First-principles data

V2Cr2SiB6 (space group Cmmm) by anisotropic Eliashberg theory in r²SCAN -> superconducting temperature by anisotropic Eliashberg theory in r2SCAN 0.0 K
LiLaMg2 (space group P4/nmm, #129) by anisotropic Eliashberg theory in r²SCAN -> superconducting temperature by anisotropic Eliashberg theory in r2SCAN 0.0 K
pyrite-type PdSb2 by anisotropic Eliashberg theory in r²SCAN -> superconducting temperature by anisotropic Eliashberg theory in r2SCAN 0.0 K; vs experiment: superconducting temperature 1.25 K
NiBeSi (space group F-43m, #216) by anisotropic Eliashberg theory in r²SCAN -> superconducting temperature by anisotropic Eliashberg theory in r2SCAN 10.5 K